{"compound": "Dy₂Ge₂O₇", "space_group": "Fd3̄m, cubic", "system": "ion: Cu, by: interstitial, directions: 1", "method": "a learned potential (on structures that it relaxed and DFT didn't)", "copper interstitial migration energy along the most favorable pathway (machine-learning potential) [eV]": 2.00}